monoclinic Cd$_{2}$Cu$_{4}$S$_{5}$Si$_{2}$Te$_{3}$ (Pm) / GGA-PBEsol / volume of the unit cell: 346.4 Å³ / number of formula units Z: 1
tetragonal titanium sulfide (TiS$_{2}$) (P4$_{2}$/mnm) / r²SCAN / cell volume (Z = 2): 117.8 Å³